[r2SCAN meta-GGA] Hf4InB2P (#187), in the Nb4InB2P lattice: average DOS within approximately ±0.2 eV of the Fermi level = 0.437 states/eV per atom
[WC] LaCaAuAg (#216): average DOS within approximately ±0.2 eV of the Fermi level = 0.760 states/eV per atom, mean Fermi velocity ⟨v_F⟩ = 4.413 10⁵ m/s